| compound | case | theory | acceptor level (−1/0) above E_v [eV] | double acceptor level (−2/−1) above E_v [eV] |
|---|---|---|---|---|
| 4H-SiC | Ga_Si-B_Si | DFT-r2SCAN | 0.23 | 0.73 |